DFT results

Compound; Symmetry; Theory; Result
CaI2O8; P-1; r2SCAN; "density 4.78 g/cm³; energy above competing phases 196 meV/atom; cohesive energy 3.21 eV/atom"
ScLiGe; P6_3mc; r2SCAN; "density 4.035 g/cm³; mean distance to the nearest neighbour 2.605 Å; lattice constant a 4.253 Å; lattice constant c 6.542 Å; mean distance from the Li site to its 7 nearest neighbours 2.724 Å"